Calculated properties

r²SCAN run on YZnAl2 (space group Cmcm) finished: E above hull = 111 meV per atom, cohesive energy (E_coh) = 3.59 eV/atom, N(EF) = 0.60 per eV per atom, unenhanced Sommerfeld coefficient γ = 5.64 mJ/(mol K²), volumetric mass density = 4.52 g/cm3
r²SCAN run on LaNbO4 (space group P2/c) finished: CV at 50 K = 18.6 J/(mol K), CV at 100 K = 51.0 J/(mol K), CV at 200 K = 94.2 J/(mol K), CV at 298 K = 116.4 J/(mol K), CV at 600 K = 139.2 J/(mol K), CV at 1000 K = 145.8 J/(mol K)
PBEsol+DMFT run on CrRh (space group P4/mmm, #123) finished: Sommerfeld constant = 6.684 mJ/(mol K²)
PBEsol+DMFT run on SrNiAgZn (space group R3m, #160) finished: Sommerfeld constant = 5.180 mJ/(mol K²)
r²SCAN run on PrPdZn (space group P-62m, #189) finished: lattice vibrational entropy at 50 K = 21.3 J/(mol K), lattice vibrational entropy at 100 K = 57.3 J/(mol K), lattice vibrational entropy at 200 K = 104.1 J/(mol K), lattice vibrational entropy at 298 K = 132.9 J/(mol K), lattice vibrational entropy at 600 K = 184.8 J/(mol K), lattice vibrational entropy at 1000 K = 222.9 J/(mol K)
r²SCAN run on RuPd7 (space group Fm-3m, #225) finished: E above hull = 89 meV per atom, cohesive energy (E_coh) = 4.29 eV/atom, N(EF) = 1.34 per eV per atom, unenhanced Sommerfeld coefficient γ = 25.20 mJ/(mol K²), volumetric mass density = 11.79 g/cm3
PBEsol+DMFT run on Ti4CrN4 (space group I4/m, #87) finished: Sommerfeld constant = 14.454 mJ/(mol K²)
r2SCAN+rVV10 run on Ba5Sb3F (space group I4/mcm, #140) finished: CV at 50 K = 135.0 J/(mol K), CV at 100 K = 189.0 J/(mol K), CV at 200 K = 214.2 J/(mol K), CV at 298 K = 219.6 J/(mol K), CV at 600 K = 223.2 J/(mol K), CV at 1000 K = 224.1 J/(mol K)
r²SCAN run on DyRu2P2 (space group I4/mmm, #139) finished: E above hull = 0.0 meV per atom, N(EF) = 0.37 per eV per atom, unenhanced Sommerfeld coefficient γ = 4.30 mJ/(mol K²), volumetric mass density = 9.16 g/cm3
r²SCAN run on Li2TaO3 (space group Fddd, #70) finished: lattice vibrational entropy at 50 K = 5.4 J/(mol K), lattice vibrational entropy at 100 K = 22.8 J/(mol K), lattice vibrational entropy at 200 K = 67.8 J/(mol K), lattice vibrational entropy at 298 K = 109.2 J/(mol K), lattice vibrational entropy at 600 K = 199.2 J/(mol K), lattice vibrational entropy at 1000 K = 272.4 J/(mol K)
r²SCAN run on TaNb4Si3 (space group I4/mcm) finished: E above hull = 53 meV per atom, cohesive energy (E_coh) = 6.64 eV/atom, N(EF) = 0.43 per eV per atom, unenhanced Sommerfeld coefficient γ = 8.16 mJ/(mol K²), volumetric mass density = 8.27 g/cm3, ΔHf (incl. SOC) = -0.685 eV/atom
r2SCAN+rVV10 run on Cs2SeBr4 (space group I4/mmm, #139) finished: lattice vibrational entropy at 50 K = 91.0 J/(mol K), lattice vibrational entropy at 100 K = 183.4 J/(mol K), lattice vibrational entropy at 200 K = 295.4 J/(mol K), lattice vibrational entropy at 298 K = 363.3 J/(mol K), lattice vibrational entropy at 600 K = 484.4 J/(mol K), lattice vibrational entropy at 1000 K = 573.3 J/(mol K)